When monoclinic Ta4ReTe10 (Cm, No. 8) is calculated with DFT (PBEsol) (remark: doubtful: it includes the strain energy of another functional's geometry), the formation enthalpy is -0.32 eV/atom.

We ran r2SCAN meta-GGA on orthorhombic Sc6PdAl5 (Cmmm, No. 65) and found that its G-modulus is 34.7 GPa, its modulus of elasticity is 91.8 GPa, its Poisson's coefficient ν is 0.32, its density ρ is 3.70 g/cm3, its modulus of hydrostatic compression is 85.9 GPa and its universal anisotropy index A^U is 9.1.